Calculations on BiS2Sc in P3m1 with r²SCAN+rVV10 yield a magnitude of the Sc quadrupole coupling constant of 2.56 MHz and a maximum scandium nuclear quadrupole resonance (NQR) frequency of 0.549 MHz.
With r²SCAN+rVV10 with HSE06 band edges, we obtain for Bi (0001) bonded to rock salt-type LiCl (001) an n-SBH of 3.90 eV.
Calculations on Na4FeO4 in P-1 with r²SCAN+U yield a ⟨q_Bader⟩(Na) of 0.86 e, a ⟨q_Bader⟩(Fe) of 1.74 e and a ⟨q_Bader⟩(O) of -1.30 e.
Calculations on Au11PtSr in C2/m with r2SCAN meta-GGA yield an intraband plasma frequency of 4.87 eV, a Fermi velocity vF (rms) of 8.21 ×10⁵ m/s, a ρ0 × λ of 18.1 ×10⁻¹⁶ Ω m², a minimum plasma energy ħω_p of 3.84 eV, a Drude plasma energy (maximum over directions) of 5.38 eV and a figure of merit ρλ along the optimal transport axis of 15.2 ×10⁻¹⁶ Ω m².
Calculations on Br4EuLa in C2/c with r²SCAN+rVV10 yield a magnetic moment of 1.17 μB/atom.
Calculations on Sc2AsTe in P63/mmc with DFT (PBEsol) yield a unit-cell parameter a of 3.922 Å, a unit cell dimension c of 13.21 Å, a theoretical density of 5.522 g/cm3 and a mean nearest-neighbour distance of 2.741 Å.
Calculations on HfN6Ta3 in P21/m with r2SCAN meta-GGA yield a formation energy of -1.38 eV atom⁻¹.
Calculations on Rh2CoAs in I4/mmm (on the lattice of Rh2CoSb) with DFT (PBEsol) yield a magnetic moment of 0.57 μB/atom.
With r2SCAN meta-GGA, we obtain for AlCu3Ge4Y2 in P-4m2 a theoretical density of 6.59 g/cm3.
With r²SCAN+rVV10 with HSE06 band edges, we obtain for the Cr5B3 (001)/SrBi2Ta2O9 (100) interface (remark: this method failed a lab check: a barrier's change between two metals on one substrate) an n-SBH of 1.39 eV and a p-SBH of 2.34 eV.
With r²SCAN+rVV10, we obtain for Te in R-3m an imaginary part of the dielectric constant due to interband transitions at 3 eV of 0.20 and an imaginary part of the dielectric constant due to interband transitions at 5 eV of 0.10.
With r²SCAN+U+rVV10, we obtain for TlSnVBr6 in P312 an antiferromagnetic ordering temperature of 247 K, a T_MFA of 501 K, a paramagnetic Curie temperature θp of 501 K and a magnon band width of 194 meV.
Calculations on HgK2O6Se2 in R-3m with HSE06 hybrid DFT yield a computed Eg^dir of 3.79 eV, a computed band gap including spin-orbit coupling of 3.64 eV and a computed lowest direct energy gap with spin–orbit effects of 3.74 eV.
With r2SCAN meta-GGA, we obtain for F3H2Na in Pnma a mean atoms-in-molecules (AIM) basin volume for Na of 8.1 Å^3, a mean atoms-in-molecules (AIM) basin volume for H of 0.9 Å^3 and a mean atoms-in-molecules (AIM) basin volume for F of 18.3 Å^3.
With r²SCAN+rVV10, we obtain for GeIrSr in P4/nmm a wavelength of the reflectance dip of 440 nm and a dip reflectivity R_dip of 30 %.
With HSE06 hybrid DFT, we obtain for an aluminum atom occupying a zinc lattice site (AlZn) in Mg3O4Zn in Cm (remark: further charges may be stable) a (+1/0) defect level above the top of the valence band of 4.21 eV and a donor ionization energy (+1/0) of 0.11 eV.